GFN1-xTB (tight binding) run on Al4P2AsSb (Pmm2) finished: elastic Debye temperature = 342.2 K
PBEsol run on RuNiZnGa (F-43m) finished: elastic Debye temperature = 412.6 K
MACE-MPA-0 (machine-learned potential) run on InAl4P5 (Imm2) finished: elastic Debye temperature = 454.8 K
GFN1-xTB (tight binding) run on Al4NP3 (Amm2) finished: elastic Debye temperature = 474.1 K
PBEsol run on Mg4ZnSeTe4 (I-4m2) finished: elastic Debye temperature = 197.1 K
PBEsol run on Au2CaSiS4 (Pmn21) finished: elastic Debye temperature = 182.8 K
PBEsol run on HfZrCu3 (Cmcm) finished: elastic Debye temperature = 295.8 K
PBEsol run on Ti2NbIn (P4/mmm) finished: elastic Debye temperature = 353.8 K
PBEsol run on Pb7S2Se2Te3 (R-3m) finished: elastic Debye temperature = 200.9 K
PET-OMat-S (machine-learned potential) run on Rh2NiPtGe2 (P-4m2) finished: elastic Debye temperature = 315.3 K